Calculated properties

Within DFT-r2SCAN, KNaMnCl6 (space group P312) is found to have a unit-cell volume of 254.1 Å³ and a number of atoms in the cell of 9.

Within HSE12s, In3As2 (space group R-3m) is found to have a volume of the conventional unit cell (hexagonal axes) of 364.1 Å³, a number of atoms in the cell of 15 and a volume per atom of 24.27 Å³.

Au₃In₃Sn₂ (space group Pmm2, orthorhombic) was studied in PET-MAD-S 1.6 (machine-learned potential), where its volume of the unit cell equals 182.9 Å³ and its number of formula units Z equals 1.

Within r2SCAN+rVV10, Mg₂ZrN₂ (space group P3̄m1, trigonal) is found to have a cell volume V of 68.00 Å³ and a number of atoms in the cell of 5.